TaN (P-62m): calculated and measured properties

Heat capacity at 300 K
- calculated, a learned potential, quasi-harmonic to first order, at constant pressure, on a structure that the potential relaxed and DFT didn't: 36 J/(K mol TaN)
- experiment: 41 J/(mol K) (heat capacity, ε, hexagonal)

Thermal expansion at 300 K
- calculated, a learned potential, quasi-harmonic to first order, on a structure that the potential relaxed and DFT didn't: 3.8 10⁻⁶/K
- experiment: 3.2 10⁻⁶/K (ε, hexagonal)